First-principles data

When Ta3W6NbCo2 [Immm] is calculated with DFT-LDA (remark: another spin order may be lower), the magnetic moment per formula unit is 2.01 μB.
When TaV2C2 [R-3m] is calculated with r2SCAN meta-GGA, the magnetic moment per formula unit is 0.00 μB.
When CaNi4O8 [R-3m] is calculated with PW91 (remark: other calculations of this phase find no net moment), the magnetic moment per formula unit is 1.71 μB.
When Heusler Co2MnGa [Fm-3m] is calculated with DFT (PBE), the magnetic moment per formula unit is 4.11 μB.
We ran r2SCAN meta-GGA on RbGaSi2O6 [C2221] and found that its magnetic moment per formula unit is 0.00 μB.
When TiTaAuN [P63mc] is calculated with r2SCAN meta-GGA, the magnetic moment per formula unit is 0.00 μB.
When Cs4Fe3F10 [Cmce] is calculated with r2SCAN+U, the magnetic moment per formula unit is 0.00 μB.
We ran r2SCAN meta-GGA on Cu17Mg7O24 [Pmm2] and found that its magnetic moment per formula unit is 1.00 μB.
When AgBiBr4 [P2/c] is calculated with r2SCAN+rVV10, the magnetic moment per formula unit is 0.00 μB.
We ran HSE06 hybrid DFT on CaHfSi2O7 [C2] and found that its magnetic moment per formula unit is 0.00 μB.
When BaMg2Cd4 [I4/mmm] is calculated with r2SCAN meta-GGA, the magnetic moment per formula unit is 0.00 μB.
We ran r2SCAN+U on YMnO4 [I41/amd] and found that its magnetic moment per formula unit is 0.00 μB.